Calculations on hexagonal Sn₃SbAs (space group P6₃/mmc, No. 194) with r2SCAN+rVV10 yield a unit cell volume (10 atoms) of 284.6 Å³.
With PET-OMat-S (machine-learned potential), we obtain for PdBi (space group P63/mmc) a unit cell volume of 93.09 Å³, a number of formula units Z of 2 and a volume per atom of 23.27 Å³.
Calculations on monoclinic Ca₃ScHf₂As₆ (space group C2/m, No. 12) with DFT (r2SCAN) yield a unit cell volume of 550.6 Å³, a number of atoms in the cell of 24 and a volume per atom of 22.94 Å³.
Calculations on RbO3Br (space group R3m) with DFT (r2SCAN) yield a unit cell volume (hexagonal axes) of 269.7 Å³ and a number of formula units Z of 3.